Computed values

Cd5Ca2Si [P4/mmm, #123]
functional: GGA-PBEsol
net magnetic moment: 0.00 μB per formula unit

AuCs [Fm-3m, #225]
functional: r2SCAN+rVV10
total magnetic moment: 0.00 μB per formula unit

FeCo3 [P-3m1]
functional: r²SCAN
remark: another spin order may be lower
total spin moment: 7.97 μB per formula unit

Fe4Mo4GeSi3 [Pm, #6]
functional: r²SCAN
magnetic moment: 0.00 μB per formula unit

Rh7Cr3 [C2/m, #12]
functional: r²SCAN
net moment: 0.00 μB/formula unit

LiZrCoSi [P-43m]
functional: GGA-PBEsol
total magnetic moment per formula unit: 0.33 μB

Ni9WCr2 [P-3m1, #164]
functional: AM05
remark: another spin order may be lower
total magnetic moment: 6.28 μB per formula unit

HgCuSe2 [I-42d, #122]
functional: HSE
total magnetic moment per formula unit: 0.38 μB

InGa5O6H6F12 [P-3, #147]
functional: r²SCAN
net magnetic moment: 0.00 μB per formula unit

LiBH4 [Fdd2, #43]
functional: HSE
magnetic moment: 0.00 μB per formula unit

Sn2SrICl5 [Ama2, #40]
functional: r2SCAN+rVV10
net moment per formula unit: 0.00 μB

Pt4Pd4V [I4/mmm, #139]
functional: r²SCAN
total spin moment: 0.00 μB per formula unit

CoIr3 [I4/mmm, #139]
functional: AM05
total magnetic moment: 1.24 μB per formula unit

Al3NiHf2 [P63/mmc, #194]
functional: r²SCAN
remark: the magnetic order is undecided
total magnetic moment per formula unit: 1.33 μB

ZnCu2La2Ba2SiO10 [Aea2, #41]
functional: r²SCAN
total magnetic moment: 0.00 μB/formula unit

Ni4PtFeMn2 [Pmm2, #25]
functional: GGA-PBEsol
remark: another spin order may be lower
net moment: 9.88 μB/formula unit

MnSr2Br6 [R-3, #148]
functional: Hartree-Fock
remark: another spin order may be lower
magnetic moment per formula unit: 5.00 μB

ilmenite-type SnMnO3
functional: DFT-LDA
remark: not the ground state
net magnetic moment per formula unit: 5.0 μB

BeCaGe [P-6m2, #187]
functional: r²SCAN
net magnetic moment: 0.00 μB/formula unit

Al2SrO4 [P21, #4]
functional: r2SCAN+rVV10
total spin moment: 0.00 μB/formula unit

CoLaTeO6 [P6322, #182]
functional: r²SCAN
magnetic moment per formula unit: 0.00 μB

PdGdMg2 [I4/mmm, #139]
functional: HSE12s
total magnetic moment: 0.00 μB/formula unit

Cr5Fe3 [Cmmm]
functional: r²SCAN
remark: other calculations of this phase find no net moment
net magnetic moment per formula unit: 6.93 μB

Co3Ru3Ge2Si [P-62m]
functional: HSE
remark: doubtful: it relaxed to a cell whose proportions differ from the given one's by over 8%; another spin order may be lower
total magnetic moment: 7.84 μB/formula unit